crystal; space group; functional; remark; formation energy from the elements [eV/atom]; experiment
BaRh₁₂B₆; R3̄m, rhombohedral; r²SCAN; -; -0.38; -
CsIn3F6; Fm-3m; r2SCAN+rVV10; -; -2.35; -
InHS; P1̄, triclinic; mBEEF; doubtful: it includes the strain energy of another functional's geometry; -0.43; -
cubic strontium chloride; -; r2SCAN+rVV10; -; -2.92; formation enthalpy -828 kJ/mol, or -2.86 eV/atom (standard enthalpy, from Born-Haber cycle data)
Ba3SrMg2S6; Cm; PET-OMat-S (machine-learned potential); -; -1.78; -
RbO; Cmce, orthorhombic; PBEsol; -; -1.06; Rb2O2 (Immm): formation enthalpy -472 kJ/mol (298 K)
CaZnOS (calcium zinc oxysulfide); P6₃mc, hexagonal; PBEsol; -; -1.93; -
Sc₂TiNbGe₂; P4̄m2, tetragonal; PBEsol; -; -0.74; -